Calculated properties

We ran optB88-vdW on SrAuSF [P4/nmm, No. 129] and found that its volume is 18.9 Å³ per atom.
When AgZn₂AlSe₄ [I-42m, No. 121] is calculated with r²SCAN, the volume is 23.7 Å³ per atom.